[r2SCAN] SbTi3 in Pm-3m: ΔEf = -0.40 eV/atom
[LDA] SSeW in R3m, 2D slab, layer count 1: ΔEf = -0.76 eV/atom